Computed values

Calculations on an iridium-for-gallium substitution in InGaZnO₄ (IGZO) (No. 160) (1 in every 4 substituted) with DFT (PBEsol) yield a ΔE_sub of 6.09 eV.
With hybrid DFT (HSE06), we obtain for an antimony-for-magnesium substitution in MgCd₂HgS₄ (No. 6) (1 in every 4 substituted) (remark: doubtful: it includes the strain energy of another functional's geometry) a ΔE_sub of 4.76 eV.
With MACE-MPA-0 (machine-learned potential), we obtain for Zn substituting for Ge (6-fold site) in Ta10Ge7 (P-31m) (1 in 14) a ΔE_sub of 0.70 eV.
Calculations on an antimony-for-selenium substitution (site 7 of 7) in a sheet of Sn₄SSe₇ (1 in every 21 substituted) with r2SCAN+rVV10 (remark: doubtful) yield a ΔE_sub of 1.91 eV.
With PET-OMat-S (machine-learned potential), we obtain for Al substituting for Hg in BeHgS2 (P-4m2) (1 in 8) a ΔE_sub of -1.70 eV.
Calculations on an aluminum-for-germanium substitution in LaZn₂GaGe (No. 67) (1 in every 6 substituted) with PET-OMat-S (machine-learned potential) yield a ΔE_sub of 0.17 eV.
With SevenNet-l3i5 (machine-learned potential), we obtain for a sodium-for-calcium substitution in calcium metagermanate perovskite (No. 62) (1 in every 8 substituted) a ΔE_sub of 4.13 eV.
With hybrid DFT (HSE06), we obtain for an arsenic-for-silver substitution in AgAlS₂ (silver aluminium sulfide) (No. 156) (1 in every 9 substituted) (remark: doubtful: it includes the strain energy of another functional's geometry) a ΔE_sub of 1.92 eV.